Crystal	Space group	Theory	Remark	Result
Se$_3$As$_2$S$_{11}$	P-1, no. 2	PET-OMat-S+D3(BJ) (machine-learned potential)	-	volume of the conventional unit cell 717.6 Å³; number of formula units Z 2
GaF$_3$	R-3c, no. 167	PET-OMat-S (machine-learned potential)	-	volume of the conventional unit cell (hexagonal axes) 298.9 Å³; number of atoms in the cell 24
Fe3Pt2Ni3	P-4m2	DFT (PBE)	-	volume of the conventional unit cell 101.0 Å³; number of atoms in the cell 8
ScSe	P-3m1, no. 164	PBE+D3(BJ)	-	volume of the conventional unit cell 260.5 Å³; number of formula units Z 6
Cs$_3$BiO$_4$	Imm2, no. 44	r2SCAN meta-GGA	-	volume of the conventional unit cell (Z = 2) 445.5 Å³
Zr$_3$TiNb$_2$N$_6$	Pm, no. 6	DFT (PBE)	-	volume of the conventional unit cell 135.5 Å³; number of formula units Z 1; volume per atom 11.29 Å³
PtAl$_2$	I4/mmm, no. 139	r2SCAN meta-GGA	-	volume of the conventional unit cell 89.91 Å³; number of atoms in the cell 6
V7Sn	I4/mmm	HSE06 hybrid DFT	-	volume of the conventional unit cell (Z = 2) 223.9 Å³
Sr4Pt3P	Pmm2	r2SCAN meta-GGA	-	volume of the conventional unit cell (8 atoms) 214.6 Å³
BaPbF6	R-3m	HSE06 hybrid DFT	-	volume of the conventional unit cell (hexagonal axes, 24 atoms) 388.3 Å³; volume per atom 16.18 Å³
SbAlCl$_6$	C2/m, no. 12	rev-vdW-DF2	-	volume of the conventional unit cell 934.0 Å³; number of atoms in the cell 32
Pd$_2$CuSn$_4$	R-3m, no. 166	PET-OMAD-S (machine-learned potential)	-	volume of the conventional unit cell (hexagonal axes, Z = 3) 427.9 Å³
Os$_3$Si	Fm-3m, no. 225	TM	-	volume of the conventional unit cell (16 atoms) 219.5 Å³
Mg$_3$Hg$_2$Se$_5$	Imm2, no. 44	r2SCAN meta-GGA	-	volume of the conventional unit cell (20 atoms) 550.0 Å³
TiIrSi$_2$	P4/mmm, no. 123	MACE-MPA-0 (machine-learned potential)	doubtful: it relaxed to a cell whose proportions differ from the given one's by over 8%	volume of the conventional unit cell 53.73 Å³; number of formula units Z 1; volume per atom 13.43 Å³
InGa$_3$O$_6$	R32, no. 155	r2SCAN meta-GGA	-	volume of the conventional unit cell (hexagonal axes) 622.3 Å³; number of formula units Z 6